Simulation summary

## MnHfF6 (R-3)
PBEsol+SOC results
remark: other calculations of this phase find no net moment
total spin moment: 5.00 μB per formula unit